Compound & Space group & Case & Functional & Remark & Surface formation energy [J/m^2] & measured \\
\hline
NaCl-type BaTe & - & (100) surface & r²SCAN & - & 0.29 & - \\
bcc Ta & - & (001) surface, 14.8 Å film & EAM (force field) & - & 2.28 & Ta (Im-3m): mean surface energy 2.5 J/m² (solid-vapor, at the melting point) \\
(ClF6)(BF4) & P4/n & (112) surface & r²SCAN & perhaps lowered by a distortion & 0.11 & - \\
NOF₃ & R3m & (13-41) surface & r²SCAN+rVV10 & - & 0.07 & - \\